Computed values

Crystal	Space group	System	Method	Remark	Result
IGZO (InGaZnO4)	No. 10	Hf_In–Li_Zn pair, alloy in an ordered configuration	DFT-HSE06	-	net spin moment at charge +2 2 μ_B; net spin moment at charge +1 1 μ_B; net spin moment at charge 0 0 μ_B
β-silicon nitride	-	P_Si–Si_N pair	DFT-HSE06	some electrons of P_Si–Si_N(-4) may be the host's own; P_Si–Si_N(-4) may not be converged; P_Si–Si_N can rearrange into a lower defect; the host may rearrange around P_Si–Si_N(-4)	net spin moment at charge -4 0 μ_B
diamond cubic silicon	No. 227	N_i–N_i pair	DFT-HSE06	-	net spin moment at charge 0 0 μ_B
2H-tungsten diselenide	-	N_Se–H_i pair	DFT-HSE06	-	net spin moment at charge 0 0 μ_B